Simulation summary

YZr2 [Cmcm] was studied in r²SCAN, where its bare conduction-electron plasma energy Ep equals 2.85 eV, its smallest eigenvalue of the unscreened plasma frequency tensor equals 2.48 eV, its lowest bulk plasmon energy equals 9.38 eV, its plasmonic figure of merit −ε′/ε″ at 633 nm equals 0.09, its fraction of incident sunlight absorbed by an opaque specimen equals 39 % and its daylight transmission at 10 nm thickness equals 18 %.
Within r²SCAN, NiSn [P63/mmc] is found to have a plasma energy ħω_p of 7.00 eV, a root mean square (RMS) electron velocity on the Fermi surface of 8.21 ×10⁵ m/s, a ρ0 × λ of 8.66 ×10⁻¹⁶ Ω m², a lowest free-carrier plasma energy of 5.12 eV, a highest plasma frequency ωp in any direction of 7.77 eV and a ρλ product along the best axis of 7.08 ×10⁻¹⁶ Ω m².
Within r²SCAN, a (101)-oriented As₂Co₂Eu surface [I4/mmm, No. 139] (top layer a half-occupied layer of Eu, then Co) is found to have a surface formation energy of 1.33 J/m2.
MnO₁₁Rb₂U₃ [R3̄c, No. 167] was studied in r2SCAN+U, where its electron mass m* in the basal (ab) plane equals 44 m₀.